Calculated properties

Within r2SCAN, Sr2Pt3Zn4Al [P-4m2] is found to have an ω_p of 4.33 eV, a √⟨v_F²⟩ of 6.04 ×10⁵ m/s, a λ × ρ_0 of 16.7 ×10⁻¹⁶ Ω m², an ω_p,min of 3.23 eV, a largest principal plasma frequency of 4.79 eV and a ρλ product along the best axis of 13.3 ×10⁻¹⁶ Ω m².
Tc2N [P6_3/mmc] was studied in r2SCAN, where its ω_p equals 5.37 eV, its √⟨v_F²⟩ equals 5.09 ×10⁵ m/s, its λ × ρ_0 equals 9.19 ×10⁻¹⁶ Ω m², its ω_p,min equals 5.36 eV, its largest principal plasma frequency equals 5.39 eV and its ρλ product along the best axis equals 9.14 ×10⁻¹⁶ Ω m².